First-principles data

According to vdW-DF2, Sc3Al in Pm-3m has a bulk modulus of 62 GPa.
According to r2SCAN+U, triclinic NaPr2MnTi2O9 in P1, no. 1 has a bulk modulus of 161 GPa.
According to r2SCAN meta-GGA, hexagonal AgScO2 in P63/mmc, no. 194 has a bulk modulus of 137 GPa.
At the r2SCAN meta-GGA level, tetragonal V2MnIr2CuGa2 in P-4m2, no. 115 shows a bulk modulus of 201 GPa.
According to HSE06 hybrid DFT, trigonal Al3N2P in P3m1, no. 156 has a bulk modulus of 146 GPa.
At the r2SCAN meta-GGA level, half-Heusler HoAuPb shows a bulk modulus of 83 GPa.
According to DFT (PBEsol), orthorhombic HfZn2Ga2 in Cmcm, no. 63 has a bulk modulus of 111 GPa.
At the r2SCAN meta-GGA level, cubic PdAgZn2 in Fm-3m, no. 225 shows a bulk modulus of 135 GPa.